Computed values

BaIn$_{3}$Al (space group I4mm) by r²SCAN => ΔE$_{f}$ -0.5 eV per atom
Zn0.5Fe0.5V2O4 (space group I41/a), random alloy by r2SCAN+U => ΔE$_{f}$ -2.3 eV per atom
Ag$_{3}$TeO$_{3}$F$_{3}$ (space group R3) by PBEsol+D3(BJ) (remark: doubtful: it includes the strain energy of another functional's geometry) => ΔE$_{f}$ -0.9 eV per atom
HfZr$_{2}$TaN$_{4}$ (space group P3m1) by HSE => ΔE$_{f}$ -1.6 eV per atom
thallium manganese chloride (space group Pnma) by r2SCAN+U+rVV10 => ΔE$_{f}$ -1.5 eV per atom
SrMgGa$_{3}$ (space group I-4m2) by r²SCAN => ΔE$_{f}$ -0.5 eV per atom
CoNiIr$_{2}$ (space group C2/m) by r²SCAN => ΔE$_{f}$ 0.0 eV per atom
Na$_{2}$AgCaBr$_{5}$ (space group Cmc2$_{1}$) by r2SCAN+rVV10 => ΔE$_{f}$ -1.6 eV per atom